Formula  Symmetry  Method  Remark  Result
MgPd2  Pnma  EAM (force field)  doubtful: it relaxed to a cell whose proportions differ from the given one's by over 8%  unit cell volume 199.5 Å³; number of atoms in the cell 12; volume per atom 16.63 Å³
Hf1 N1 Sc1  P3m1, No. 156  r2SCAN meta-GGA  -  cell volume V (Z = 1) 47.29 Å³; volume per atom 15.76 Å³
BAl3P3Sb  Pmm2  DFT-LDA  -  volume of the conventional unit cell 154.9 Å³; number of formula units Z 1
Ge1 Si2 Ti2 V1  Cmmm, No. 65  DFT (PBEsol)  -  volume of the conventional unit cell (12 atoms) 168.5 Å³
K1 O6 Ta1 W1  Ima2, No. 46  r2SCAN+rVV10  -  volume of the unit cell 558.7 Å³; number of formula units Z 4
Zr3Mo  Immm  DFT-LDA  -  unit cell volume (Z = 2) 157.9 Å³; volume per atom 19.73 Å³
AlSiAs  P3m1  r2SCAN meta-GGA  -  volume of the unit cell 527.3 Å³; number of formula units Z 8
chalcopyrite CuGaTe₂  -  HSE06 hybrid DFT  -  cell volume V 442.4 Å³; number of atoms in the cell 16
WTi3C4  Pmm2  r2SCAN+SOC  -  volume of the conventional unit cell 85.63 Å³; number of atoms in the cell 8
geikielite (MgTiO₃)  R-3, No. 148  MACE-MPA-0 (machine-learned potential)  -  volume of the unit cell (hexagonal axes) 319.1 Å³; number of formula units Z 6
Ca4NF5  Immm  r2SCAN+rVV10  -  unit cell volume 294.4 Å³; number of atoms in the cell 20
Br6 Ga2 Np1 Tl1  P2₁/c, No. 14  r2SCAN+U  -  volume of the conventional unit cell 704.6 Å³; number of formula units Z 2
Cr2 Li1 Na1 Se4  Imma, No. 74  r2SCAN meta-GGA  -  cell volume 623.0 Å³; number of formula units Z 4; volume per atom 19.47 Å³
Al1 Ga2 In1 P4  C2/m, No. 12  HSE06 hybrid DFT  -  conventional cell volume 282.7 Å³; number of formula units Z 2; volume per atom 17.67 Å³
m-ZrO₂  -  r2SCAN meta-GGA  -  cell volume V (Z = 4) 141.8 Å³; volume per atom 11.82 Å³
Cd2 Ru1 Sc2  I4/mmm, No. 139  r2SCAN+SOC  -  volume of the unit cell (10 atoms) 194.8 Å³
Ag1 In1 O8 Se2  C2/m, No. 12  PET-MAD-S 1.6 (machine-learned potential)  -  unit cell volume (24 atoms) 351.3 Å³
alpha-Al  -  DFT-LDA  -  unit-cell volume 63.17 Å³; number of atoms in the cell 4
C1 N2 Re5 W2  P-6m2, No. 187  r2SCAN meta-GGA  -  unit cell volume (10 atoms) 119.8 Å³; volume per atom 11.98 Å³
NiPtAs2  P-3m1  r2SCAN meta-GGA  -  cell volume V (4 atoms) 63.45 Å³
Al3 In1 Sb4  Cm, No. 8  DFT (PBEsol)  -  conventional cell volume 486.8 Å³; number of formula units Z 2
Dy4BIBr4  C2/m  r2SCAN+rVV10  -  volume of the unit cell 556.4 Å³; number of formula units Z 2; volume per atom 27.82 Å³
Hf1 O6 Sr2 Zr1  I4/m, No. 87  r2SCAN meta-GGA  -  volume of the conventional unit cell 276.0 Å³; number of formula units Z 2
zinc-blende AlP  -  DFT (PBE)  -  cell volume V 167.0 Å³; number of formula units Z 4
Mo1 N2 Zr1  P-6, No. 174  TPSS  -  cell volume 141.8 Å³; number of atoms in the cell 12
Co1 Fe1 Sn2  P6/mmm, No. 191  MACE-MPA-0 (machine-learned potential)  -  unit cell volume (12 atoms) 208.5 Å³
Ag1 Al1 O2  R-3m, No. 166  r2SCAN meta-GGA  -  conventional cell volume (hexagonal axes) 125.1 Å³; number of atoms in the cell 12
Co3 Fe2 Ni6 Pt1  Pm, No. 6  DFT (PBEsol)  -  unit cell volume 131.5 Å³; number of atoms in the cell 12
Au2 Si1 Te4  I-42m, No. 121  PET-OMat-S (machine-learned potential)  -  cell volume V (14 atoms) 432.2 Å³
P1 S2 Sc4 Se1  P2/m, No. 10  DFT (PBEsol)  -  unit cell volume 144.3 Å³; number of formula units Z 1
O42 Pt13 V8  C2/m, No. 12  r2SCAN+U  -  cell volume 1378 Å³; number of formula units Z 2
Fe4CoNi  Pm  DFT (PBEsol)  -  unit cell volume 65.65 Å³; number of atoms in the cell 6